Computed values

Q: What does GGA-PBE give for La3Ge2N3O4 in Immm, No. 71?
A: The unit cell volume (Z = 2) is 312.5 Å³.

Q: What does PET-MAD-S 1.6 (machine-learned potential) give for intermetallic Mg2ZrPb in P4/mmm, No. 123?
A: The cell volume V is 89.52 Å³, the number of formula units Z is 1 and the volume per atom is 22.38 Å³.

Q: What does vdW-DF-cx give for ordered Hf0.5Zr0.5O2 in Pc, No. 7?
A: The unit cell volume (12 atoms) is 138.4 Å³.

Task: estimate the HSE result for thorium arsenide (Th3As4) in Pnma, No. 62.
Answer: volume of the conventional unit cell (28 atoms) 752.1 Å³ and volume per atom 26.86 Å³

Task: estimate the PBEsol+D3(BJ)-ATM+SOC result for fcc argon.
Answer: volume of the conventional unit cell 162.2 Å³, number of atoms in the cell 4 and volume per atom 40.55 Å³

Task: estimate the r2SCAN+D4 result for silver tantalum fluoride (AgTa2F12) in P-1, No. 2.
Answer: volume of the conventional unit cell 216.4 Å³ and number of formula units Z 1

Task: estimate the r²SCAN result for Ca3Sc4O8 in Cmcm.
Answer: unit cell volume 729.6 Å³ and number of formula units Z 4

Task: estimate the r²SCAN result for yttrium copper oxide (YCu6O8) in Fm-3m, No. 225.
Answer: unit cell volume (60 atoms) 784.8 Å³

Q: What does PBE+U give for Fe2Si2O7 in C2/c, No. 15?
A: The cell volume (44 atoms) is 521.4 Å³ and the volume per atom is 11.85 Å³.

Task: estimate the MACE-MPA-0 (machine-learned potential) result for magnesium zinc selenide (Mg3Zn5Se8) in Pm, No. 6.
Answer: volume of the conventional unit cell 401.1 Å³ and number of formula units Z 1

Task: estimate the GFN1-xTB (tight binding) result for GaN (gallium(III) nitride).
Answer: volume of the unit cell 51.84 Å³ and number of formula units Z 2

Task: estimate the r2SCAN+rVV10 result for calcium bismuth tin iodide (CaBi2SnI4) in P-3m1, No. 164.
Answer: unit cell volume 638.6 Å³ and number of atoms in the cell 16

Task: estimate the GGA-PBE result for iron hafnium oxide (Fe2Hf5O13) in P2/m, No. 10.
Answer: unit cell volume 272.8 Å³ and number of formula units Z 1

Q: What does r²SCAN give for barium indium nitride (Ba19In9N9) in C2/m, No. 12?
A: The cell volume V is 4649 Å³ and the number of formula units Z is 4.

Task: estimate the r²SCAN result for BaMnRuAs2 in I-4m2.
Answer: unit cell volume (Z = 2) 214.8 Å³ and volume per atom 21.48 Å³

Task: estimate the PET-OMat-S (machine-learned potential) result for titanium palladium germanide (TiPdGe) in P-6m2, No. 187.
Answer: volume of the unit cell (3 atoms) 46.90 Å³

Q: What does r²SCAN give for scheelite yttrium orthoniobate?
A: The cell volume V (Z = 4) is 296.7 Å³.

Task: estimate the r²SCAN result for niobium tungsten carbide (NbWC) in P3m1, No. 156.
Answer: volume of the conventional unit cell (3 atoms) 39.66 Å³ and volume per atom 13.22 Å³

Task: estimate the LDA result for C12H4F4Br2O2 in P-1, No. 2 (remark: doubtful: the cell isn't fully relaxed).
Answer: volume of the unit cell (Z = 1) 282.2 Å³

Q: What does r²SCAN give for Pt6Sn2B in Fm-3m?
A: The unit cell volume is 568.4 Å³ and the number of atoms in the cell is 36.

Q: What does r²SCAN give for silver bismuth tin sulfide (AgBiSnS3) in Pmc21, No. 26?
A: The cell volume is 655.0 Å³ and the number of atoms in the cell is 24.

Task: estimate the PET-OMAD-S (machine-learned potential) result for Ti2HgI2Br2 in C2/m, No. 12.
Answer: cell volume (Z = 2) 411.5 Å³

Task: estimate the PET-OMat-S (machine-learned potential) result for intermetallic NbW2Mo2 in Fmm2, No. 42.
Answer: volume of the conventional unit cell (20 atoms) 327.7 Å³

Task: estimate the PET-OMAD-S (machine-learned potential) result for 2H delafossite silver indium oxide.
Answer: volume of the conventional unit cell 117.4 Å³ and number of formula units Z 2